DFT results

Compound; Space group; Case; Method; Result
B2 RuTi; Pm-3m; at 4.5 GPa; DFT-r2SCAN; "electronic density of states near the Fermi level (within about 0.2 eV) 0.225 states/eV per atom; Fermi velocity averaged over the Fermi surface 7.655 10⁵ m/s; directionally averaged bare plasma frequency 4.864 eV; (ρλ)_avg over directions 15.84 10⁻¹⁶ Ω m²"
Re4W3B3; P63mc; -; DFT-r2SCAN; bulk modulus B 365 GPa
Ba4Te3S; Pm-3m; -; DFT-PBEsol; cell volume per atom 39.6 Å³/atom
SrIn4P; Cmcm; -; DFT-r2SCAN; cell volume per atom 28.1 Å³/atom